1. rock-salt YS (Fm-3m): r2SCAN volume-normalized absorption cross section of a small nanosphere in water (400–700 nm) 70 μm²/μm³, volume-normalized absorption cross section of a small nanosphere in water (700–1350 nm) 1.9 μm²/μm³
2. Mg-Sn-Bi compound Mg6Sn5Bi (Immm, no. 71): r2SCAN volume-normalized absorption cross section of a small nanosphere in water (400–700 nm) 11 μm²/μm³, volume-normalized absorption cross section of a small nanosphere in water (700–1350 nm) 3.3 μm²/μm³
3. W-Ir-Zn compound WIr2Zn2 (Cmmm, no. 65): r2SCAN volume-normalized absorption cross section of a small nanosphere in water (400–700 nm) 10 μm²/μm³, volume-normalized absorption cross section of a small nanosphere in water (700–1350 nm) 4.7 μm²/μm³
4. Ba2Zn2I (barium zinc iodide) (R-3m, no. 166): r2SCAN+rVV10 volume-normalized absorption cross section of a small nanosphere in water (400–700 nm) 31 μm²/μm³, volume-normalized absorption cross section of a small nanosphere in water (700–1350 nm) 8.8 μm²/μm³
5. Sb3Se4 (C2/m, no. 12): r2SCAN+rVV10 volume-normalized absorption cross section of a small nanosphere in water (400–700 nm) 8.3 μm²/μm³, volume-normalized absorption cross section of a small nanosphere in water (700–1350 nm) 1.5 μm²/μm³
6. Ag-Au-Al compound Ag5Au6Al (Cmmm, no. 65): r2SCAN volume-normalized absorption cross section of a small nanosphere in water (400–700 nm) 31 μm²/μm³, volume-normalized absorption cross section of a small nanosphere in water (700–1350 nm) 1.2 μm²/μm³
7. CaSc2Ga9 (P4/mmm): r2SCAN volume-normalized absorption cross section of a small nanosphere in water (400–700 nm) 9.7 μm²/μm³, volume-normalized absorption cross section of a small nanosphere in water (700–1350 nm) 2.9 μm²/μm³
8. Ag-Au-Bi compound AgAu6Bi (P4/mmm, no. 123): r2SCAN volume-normalized absorption cross section of a small nanosphere in water (400–700 nm) 19 μm²/μm³, volume-normalized absorption cross section of a small nanosphere in water (700–1350 nm) 3.1 μm²/μm³